CrIn2TiO6 (space group P-6m2) by DFT-LDA => unit cell volume (Z = 1) 114.1 Å³
Cu2InAlS4 (space group I-42m) by PET-OMAD-S (machine-learned potential) => unit cell volume 309.1 Å³, number of atoms in the cell 16, volume per atom 19.32 Å³
AsBr₆Li₂Na (space group R3) by r2SCAN+rVV10 => unit cell volume (hexagonal axes) 765.3 Å³, number of atoms in the cell 30
Al₃InMg₃O₁₂Sc₂ (space group Cm) by r²SCAN => unit cell volume (42 atoms) 457.8 Å³
CdCl₂OPb (space group P2₁/c) by r2SCAN+rVV10 => unit cell volume 444.2 Å³, number of atoms in the cell 20, volume per atom 22.21 Å³
CdZnSSe (space group P-6m2) by PBEsol+U => unit cell volume (8 atoms) 152.1 Å³
α-copper indium diselenide by PET-OMAD-S (machine-learned potential) => unit cell volume (16 atoms) 385.4 Å³, volume per atom 24.09 Å³
sodium europium molybdate (space group I4̄) by r²SCAN => unit cell volume 311.0 Å³, number of atoms in the cell 24
CsCuF₆Ni (space group Imma) by r2SCAN+U => unit cell volume (Z = 4) 529.9 Å³
La₂O₆RhZn (space group P2₁/c) by GGA-PBEsol => unit cell volume 244.8 Å³, number of formula units Z 2
AgAu₂InSb₂ (space group P4̄m2) by GGA-PBEsol => unit cell volume 139.4 Å³, number of formula units Z 1, volume per atom 23.23 Å³
AgHLa₂O₃ (space group Immm) by r²SCAN => unit cell volume (Z = 2) 203.7 Å³, volume per atom 14.55 Å³
GeMgRb₂Te₄ (space group I4̄2m) by GGA-PBEsol => unit cell volume 543.5 Å³, number of atoms in the cell 16
Na2Ag2ThS4 (space group C2/m) by r²SCAN => unit cell volume (Z = 2) 417.1 Å³, volume per atom 23.17 Å³
In₃Sc₂Y₃ (space group P6₃/mcm) by r²SCAN => unit cell volume 429.3 Å³, number of atoms in the cell 16
EuSrTi2O6 (space group P4/mmm) by GGA-PBEsol => unit cell volume (Z = 1) 117.5 Å³, volume per atom 11.75 Å³
Al₂Sc₂Zr (space group I4/mmm) by GGA-PBEsol => unit cell volume 199.7 Å³, number of formula units Z 2, volume per atom 19.97 Å³
CaCu₂Mg (space group P4/mmm) by r²SCAN => unit cell volume 74.56 Å³, number of formula units Z 1
NaAgCdSiO4 (space group I-4) by r²SCAN => unit cell volume (Z = 2) 220.5 Å³
TaNb2Mo13 (space group P4/mmm) by r²SCAN => unit cell volume 255.9 Å³, number of formula units Z 1
NiSeTe (space group P2₁3) by SOGGA => unit cell volume (12 atoms) 220.1 Å³
NPdSSc (space group P4/mmm) by DFT-LDA => unit cell volume (Z = 1) 53.75 Å³
Lu₂O₆U (space group P4₂/mnm) by GGA-PBE => unit cell volume (18 atoms) 260.6 Å³
Ag₂GeO₄Pb (space group I222) by HSE => unit cell volume (16 atoms) 239.6 Å³